First-principles data

With a hydrogen-like model (on r2SCAN's band mass), we obtain for a Cu interstitial in 24R-silicon carbide (remark: a hydrogen-like estimate) a depth of the donor charge transition level from the CBM of 0.07 eV and a trap depth of the deepest defect level, relative to the nearest band edge of 0.07 eV.

Calculations on a Cl interstitial in Bi₂W₃O₁₂ (Pca2₁) with r2SCAN, against HSE06's band edges yield a depth of the donor charge transition level from the CBM of 1.50 eV, an acceptor ionization energy of 1.96 eV and a trap depth of the deepest defect level, relative to the nearest band edge of 1.50 eV.

Calculations on Co on Hf's site in cotunnite HfO2 (Pnma) with r2SCAN, against HSE06's band edges yield a depth of the donor charge transition level from the CBM of 4.27 eV, a deepest-level depth for Co of 1.90 eV and an acceptor ionization energy of 1.21 eV.

Calculations on a Na dopant on a Ca site in Ba₃Ca₄H₁₂Cl₂ (P-6) with r2SCAN, against HSE06's band edges yield a depth of the donor charge transition level from the CBM of 1.71 eV, an acceptor ionization energy of 2.17 eV and a trap depth of the deepest defect level, relative to the nearest band edge of 1.71 eV.